r2SCAN+rVV10 predicts that Si58H17N15O10 glass (2.235 g/cm3) (remark: a learned potential made the glass; this method failed its lab check; its conductivities tend to be low) has an Allen-Feldman thermal conductivity at 100 K of 0.356 W/mK, an Allen-Feldman thermal conductivity at 150 K of 0.478 W/mK, an Allen-Feldman thermal conductivity at 200 K of 0.552 W/mK, an Allen-Feldman thermal conductivity at 250 K of 0.598 W/mK, an Allen-Feldman thermal conductivity at 400 K of 0.664 W/mK and an Allen-Feldman thermal conductivity at 500 K of 0.684 W/mK. r2SCAN+rVV10 predicts that amorphous Ga26Ge12Se62 (remark: a learned potential made the glass; this method failed its lab check; its conductivities tend to be low) has an Allen-Feldman thermal conductivity at 600 K of 0.195 W/mK. r2SCAN+rVV10 predicts that As41Ge29Te30 glass (remark: a learned potential made the glass; this method failed its lab check; its conductivities tend to be low) has an Allen-Feldman thermal conductivity at 600 K of 0.161 W/mK. r2SCAN+rVV10 gives Si0.95Al0.05O0.79N0.79 glass (remark: a learned potential made the glass; this method failed its lab check; its conductivities tend to be low) an Allen-Feldman thermal conductivity at 600 K of 1.48 W/mK. r2SCAN+rVV10 predicts that 71.8TiO2–28.2Ta2O5 glass (mol%) (remark: a learned potential made the glass; this method failed its lab check; its conductivities tend to be low) has an Allen-Feldman thermal conductivity at 100 K of 0.403 W/mK, an Allen-Feldman thermal conductivity at 150 K of 0.577 W/mK, an Allen-Feldman thermal conductivity at 200 K of 0.706 W/mK, an Allen-Feldman thermal conductivity at 250 K of 0.800 W/mK, an Allen-Feldman thermal conductivity at 400 K of 0.959 W/mK and an Allen-Feldman thermal conductivity at 500 K of 1.01 W/mK. r2SCAN+rVV10 predicts that Si0.53Al0.47O1.177N0.392 glass (remark: a learned potential made the glass; this method failed its lab check; its conductivities tend to be low) has an Allen-Feldman thermal conductivity at 600 K of 1.45 W/mK. r2SCAN+rVV10 predicts that Hf0.46Al0.44La0.05Si0.05O1.627N0.086 glass (remark: a learned potential made the glass; this method failed its lab check; its conductivities tend to be low) has an Allen-Feldman thermal conductivity at 600 K of 1.03 W/mK. r2SCAN+rVV10 predicts that 65ZnO–35SnO2 glass (mol%) (remark: a learned potential made the glass; this method failed its lab check; its conductivities tend to be low) has an Allen-Feldman thermal conductivity at 600 K of 0.918 W/mK.